Calculated properties

spinel mercury thiochromite by vdW-DF-cx => formation enthalpy -0.6 eV atom⁻¹